| formula | space group | method | formation energy [eV per atom] |
|---|---|---|---|
| Ti₇N₉ | P4/mmm | DFT-r2SCAN | -1.65 |